Compound & Symmetry & Method & Density [g/cm³] & Energy above competing phases [meV/atom] & Cohesive energy [eV/atom] & States at Fermi level [per eV per atom] \\
\hline
Mn$_2$IrPd & P4/mmm & PBE & 12.12 & 38 & 4.98 & 0.79 \\
NbBeZn & Imma & PBE & 6.95 & 39 & 4.09 & 0.37 \\